Simulation summary

YSc3GaN5 [R3m]; PET-OMat-S (machine-learned potential); volume of the unit cell (hexagonal axes, 30 atoms) 354.0 Å³
tetragonal Sc4IrCu3 intermetallic [P4/mmm]; r²SCAN+rVV10; unit cell volume (Z = 1) 133.3 Å³